Computed values

K₂ZrPoO₆ in P4/mmm, 67% unlike-species pairs, P4/mmm ordering by RPA@r2SCAN => ΔE vs. Fm3̄m order 46.11 meV per atom